Computed values

According to PBE, Pb5O4Te (P2_1/m) has a total magnetic moment of 0.00 μB/formula unit.
At the r²SCAN level, TlSnSbSe3 (P6_3) shows a total magnetic moment of 0.00 μB per formula unit.
At the r²SCAN level, EuFe2B6 (Immm) shows a total spin moment per formula unit of 0.00 μB.
At the r²SCAN level, LiSn (R-3m) shows a total magnetic moment of 0.00 μB per formula unit.
According to optB88-vdW, vanadium titanium niobium oxide (VTi2NbO8) (Cmm2) (remark: another spin order may be lower) has a magnetic moment of 1.98 μB per formula unit.
According to AM05, FeSn2 (P4/mmm) (remark: another spin order may be lower) has a total magnetic moment of 1.63 μB/formula unit.
At the LDA level, L10 FePt (P4/mmm) shows a total magnetic moment of 3.03 μB per formula unit.
At the r²SCAN level, CaZn3Al2Ta2O12 (Pn-3) shows a total magnetic moment of 0.00 μB per formula unit.
According to r²SCAN, Ba2Zn(PO4)2 (P-3m1) has a magnetic moment of 0.00 μB/formula unit.
According to r²SCAN, vanadium copper telluride (V4CuTe8) (F-43m) has a net moment of 6.9 μB/formula unit.
According to r²SCAN, NdAsO4 (P2_1/c) (remark: 4f moments left out) has a magnetic moment of 0.00 μB per formula unit.
At the r2SCAN+rVV10 level, Bi2PoTe2 (P2_1/m) shows a total spin moment of 0.00 μB per formula unit.